Calculated properties

tetragonal PmCuOS (space group P4/nmm) / r2SCAN meta-GGA (remark: 4f levels left out) / ΔE_hull 11 meV per atom / mass density 6.64 g/cm³
orthorhombic LaAu (space group Cmcm) / r2SCAN meta-GGA / electronic DOS at the Fermi energy 0.63 per eV per atom
triclinic Sr4ZrN4(101) surface (space group P-1) / r2SCAN meta-GGA / surface energy 0.9 J/m²
tetragonal Zr5MoRu4 (space group P4/mmm) / r2SCAN meta-GGA / modulus of elasticity in shear 79.9 GPa / E-modulus 209 GPa / Poisson's ratio (μ) 0.31 / mass density 9.04 g/cm³ / hydrostatic bulk modulus 184 GPa / A_U 0.39